Calculated properties

At the HSE level, Hg4S2Se3Zn (#44) shows a calculated band gap of 0.37 eV.
At the an optimally tuned hybrid with spin-orbit coupling level, chalcopyrite CdGeP2 (I-42d) shows a calculated band gap of 1.57 eV. When it is measured, the band gap is 1.72 eV (chalcopyrite, 300 K, direct, undoped).
At the HSE level, Ag2InMnSe4 (#82) shows a calculated band gap of 0.00 eV.
At the HSE level, Rh2O3(II)-type indium oxide shows a calculated band gap of 2.48 eV. Measurements on In2O3 (cubic, Ia-3) find a band gap of 2.8 eV.
According to HSE, tetragonal thallium monoselenide (structure from r2SCAN with the rVV10 vdW correction) has a calculated band gap of 0.48 eV. Measurements on it find a band gap of 0.74 eV (298 K).
At the r²SCAN level, ordered TiS0.2Se1.8 (#156) shows a calculated band gap of 0.00 eV.
At the HSE level, Er2C2Te (C2/c) (remark: 4f levels left out) shows a calculated band gap of 0.00 eV.
At the r²SCAN level, Zr3Al4C6 (R-3m) shows a calculated band gap of 0.00 eV.
According to HSE, PtCr2O6 (Pnnm) has a calculated band gap of 0.88 eV.
According to DFT-LDA, SrRhGe2Si (I4mm) has a calculated band gap of 0.00 eV.
According to HSE, Ta2NbGa2 (P4/mbm) (on the lattice of Ta2NbSi2) has a calculated band gap of 0.00 eV.
At the DD-RSH-CAM with spin-orbit coupling level, SiSe (Pmna) shows a calculated band gap of 1.56 eV.
At the PBEsol+DMFT level, Co3Ni3Sn2 (#160) shows a calculated band gap of 0.00 eV.
According to HSE, Ag3CeF8 (#166) has a calculated band gap of 0.00 eV.
At the evGW0@r2SCAN level, Hg2MgTe4Zn (#156) (applied [11-20]–[0001] shear of +3.38%) shows a calculated band gap of 0.88 eV.
According to HSE, A-site-ordered BaMn2O6Y (#12) has a calculated band gap of 0.00 eV.
At the r2SCAN+SOC level, B2Ga2Ru3 (#65) (+1.2% [001] uniaxial strain) shows a calculated band gap of 0.00 eV.
At the GW (G0W0 from r2SCAN) level, calcium ferrite-type CaAl2O4 shows a calculated band gap of 8.36 eV.
According to HSE, BiLi2S4Sb (#31) has a calculated band gap of 2.28 eV.
According to GFN1-xTB (tight binding), Br4Cu2Zn (#111) (at 1.5 gigapascals) has a calculated band gap of 2.78 eV.
According to HISS, Cd3S2Se2Zn (#160) has a calculated band gap of 0.78 eV.
At the r²SCAN level, Al12Au7Ba2 (#174) shows a calculated band gap of 0.00 eV.
At the DFT-LDA level, BaLi2PSb (#107) (in the Li2BaAsP lattice) shows a calculated band gap of 0.00 eV.
According to MS2, Rb2SeF4Br2 (I4/mmm) has a calculated band gap of 2.24 eV.
According to HSE, kyanite (Al2O5Si) (#2) (+1% equibiaxial strain in (001)) (remark: doubtful: a label or description may not fit the structure that was computed) has a calculated band gap of 7.58 eV. When unstrained Al2O5Si (kyanite, P-1) is measured, the band gap is 9.4 eV (300 K, normal-incidence specular reflectance).
At the mTASK level, Zr3GeO8 (I-42m) shows a calculated band gap of 5.60 eV.
At the HSE level, CrRh7Se36Cl24 (P1) shows a calculated band gap of 2.48 eV.
At the r²SCAN level, Co2PbZr2 (#127) shows a calculated band gap of 0.00 eV.
According to DFT-LDA, LiPt2Zr (#123) has a calculated band gap of 0.00 eV.
According to HSE, AtLiO6Ra2 (#225) has a calculated band gap of 2.35 eV.
At the GW (G0W0 from HSE06) level, TiS2 (R-3m) shows a calculated band gap of 0.85 eV. In experiments on TiS2 (1T, P-3m1), the band gap is 0.17 eV.
At the HSE06+D3(BJ) level, C10H4Br2N4S4 (#14) (at 1 gigapascals) shows a calculated band gap of 1.96 eV.